monoclinic HoTmO₂(OH)₂ [Pm] / r²SCAN / atomic volume: 11 Å³/atom